| compound | theory | result |
|---|---|---|
| fcc Pt(100) on top of orthorhombic SrBi$_2$Ta$_2$O$_9$(100) | r²SCAN+rVV10 | shortest distance across 2.01 Å; interface dipole -0.58 eV |
| AuCu3-type TmIn$_3$(110) on top of rhombohedral Al$_6$Ge$_5$(10$\bar{1}$1) | r²SCAN+rVV10 | shortest distance across 2.68 Å; interface dipole -0.92 eV |
| cubic HfRu(110) on top of rhombohedral B$_6$As(10$\bar{1}$1) | r²SCAN+rVV10 | shortest distance across 2.25 Å; interface dipole -0.61 eV |
| P63/mmc Be(0001) on Pnma SrZrO3(101), fit 2 | r²SCAN+rVV10 | shortest distance across 1.58 Å; interface dipole 2.16 eV |
| rhombohedral Ti$_8$C$_5$(01$\bar{1}$2) on top of cubic InP(110) | r²SCAN+rVV10 | shortest distance across 2.34 Å; interface dipole -0.898 eV |
| SiO$_2$(100) (P4$_1$2$_1$2) on top of tetragonal RbN$_3$(112) | r²SCAN+rVV10 | shortest distance across 1.76 Å |
| AlB2-type YSi$_2$(11$\bar{2}$0) on top of cubic AlAs(110) | r²SCAN+rVV10 | shortest distance across 2.48 Å; interface dipole -0.74 eV |
| hexagonal Ta$_4$AlC$_3$(0001) on top of rhombohedral Y$_6$WO$_{12}$(11$\bar{2}$0) | r²SCAN+rVV10 | shortest distance across 2.00 Å; interface dipole 2.96 eV |
| rhombohedral B(10$\bar{1}$1) on top of orthorhombic Al$_4$CO$_4$(110) | r²SCAN+rVV10 | shortest distance across 1.42 Å |
| orthorhombic Sb$_2$Se$_3$(100) on top of cubic Si(100) | r²SCAN+rVV10 | shortest distance across 2.39 Å; interface dipole -0.06 eV |
| rhombohedral Ni$_3$Se$_2$(01$\bar{1}$2) on top of cubic GaAs(100), lattice match 2 | r²SCAN+rVV10 | shortest distance across 2.32 Å |
| cubic TaC(100) on top of trigonal BaMg$_2$As$_2$(10$\bar{1}$1) | r²SCAN+rVV10 | shortest distance across 2.40 Å; interface dipole 0.567 eV |